Simulation summary

- K6TaAs4 [#186]: r2SCAN+rVV10 unit cell volume (Z = 2) 750.6 Å³
- Ga2AlAs3 [#44]: PBE unit cell volume (Z = 2) 284.2 Å³, volume per atom 23.68 Å³
- IrAuZn2Ge2 [#160]: PBE unit cell volume (hexagonal axes) 335.7 Å³, number of formula units Z 3
- YBiO3 [Pnma]: HSE06+D3 unit cell volume 273.4 Å³, number of formula units Z 4
- VMo2 [#11]: PBEsol unit cell volume 87.22 Å³, number of atoms in the cell 6
- NiAlO2 [C2/m]: r²SCAN unit cell volume (16 atoms) 156.2 Å³
- Ca2AuO2Br [#166]: r²SCAN unit cell volume (hexagonal axes) 356.9 Å³, number of formula units Z 3
- zinc-blende InAs: revPBE unit cell volume 242.9 Å³, number of atoms in the cell 8, volume per atom 30.36 Å³
- CoPdNi2N [#123]: MACE-MPA-0 (machine-learned potential) (remark: not the ground state) unit cell volume 53.80 Å³, number of atoms in the cell 5, volume per atom 10.76 Å³
- Mg3CdBeTe5 [#4]: r2SCAN+rVV10 unit cell volume 621.8 Å³, number of atoms in the cell 20
- YUB8 [#65]: r²SCAN unit cell volume (Z = 4) 405.2 Å³
- Hf3N4 [#12]: r²SCAN unit cell volume 183.8 Å³, number of formula units Z 2
- Ta2ZnS4 [#164]: PBE+D3(BJ) unit cell volume 118.0 Å³, number of formula units Z 1, volume per atom 16.86 Å³
- CaCuZrO4 [I4mm]: PBEsol unit cell volume 160.3 Å³, number of formula units Z 2, volume per atom 11.45 Å³
- Be3CdS3Se [#160]: r²SCAN unit cell volume (hexagonal axes, 24 atoms) 419.4 Å³
- Li2PtGa [#216]: optB88-vdW unit cell volume (16 atoms) 224.9 Å³